When the cesium yttrium thallium sulfide CsY2TlS4 (P-6m2, #187) is calculated with PET-MAD-S 1.6 (machine-learned potential) (remark: without LO-TO splitting), the highest optical phonon frequency at Γ is 308 cm⁻¹.
We ran DFT (r2SCAN) on MAX-phase GaNb2C (+1.6% biaxial strain parallel to (10-10)) (remark: without LO-TO splitting) and found that its highest optical phonon frequency at Γ is 637 cm⁻¹.
We ran rVV10 on AuS2Br (C2221) (remark: without LO-TO splitting) and found that its highest optical phonon frequency at Γ is 595 cm⁻¹.
When the Ni-Co compound NiCo3 (Pm-3m, #221) is calculated with DFT (r2SCAN) (remark: without LO-TO splitting), the highest optical phonon frequency at Γ is 262 cm⁻¹.
When the Mo-Ru-Al compound MoRuAl (I4mm, #107) is calculated with PET-OMat-S (machine-learned potential) (remark: without LO-TO splitting), the highest optical phonon frequency at Γ is 350 cm⁻¹.
We ran rev-vdW-DF2 on the bismuth bromide BiBr3 (C2/m, #12) (remark: without LO-TO splitting) and found that its highest optical phonon frequency at Γ is 161 cm⁻¹.
When Sr3Sb2Te2S4 (R-3m, #166) is calculated with r²SCAN+rVV10 (remark: without LO-TO splitting), the highest optical phonon frequency at Γ is 277 cm⁻¹.
We ran rVV10 on Pt2Ti2S3Se5 (Pm, #6) (remark: without LO-TO splitting) and found that its highest optical phonon frequency at Γ is 312 cm⁻¹.